With r2SCAN, we obtain for La3Rh7Sn2 (space group R-3m) a volume of the unit cell (hexagonal axes) of 698.0 Å³ and a number of formula units Z of 3.
Calculations on Cs2CaCl4 (space group I4/mmm) with PBEsol yield a volume of the unit cell of 482.7 Å³ and a number of formula units Z of 2.
Calculations on skutterudite CoP3 with PBE yield a volume of the unit cell (Z = 8) of 459.8 Å³.
With MS-B86bl, we obtain for URu3B2 (space group P6/mmm) a volume of the unit cell (6 atoms) of 76.19 Å³ and a volume per atom of 12.70 Å³.
Calculations on Ba3Bi4Mg3 (space group I-43d) with r2SCAN+rVV10 yield a volume of the unit cell of 1343 Å³ and a number of formula units Z of 4.
Calculations on Pt3SSeTl2 (space group R3m) with r2SCAN (remark: doubtful: it relaxed to a cell whose proportions differ from the given one's by over 8%) yield a volume of the unit cell (hexagonal axes) of 465.9 Å³ and a number of formula units Z of 3.
With CHGNet 0.3.0 (machine-learned potential), we obtain for OSTa (space group Cmmm) a volume of the unit cell (12 atoms) of 184.9 Å³ and a volume per atom of 15.41 Å³.
With r2SCAN, we obtain for CrHfTi2 (space group Immm) a volume of the unit cell of 134.9 Å³ and a number of formula units Z of 2.